First-principles data

- Be3 O4 Pb1 in #40: DFT (r2SCAN) cell volume 331.8 Å³, number of atoms in the cell 32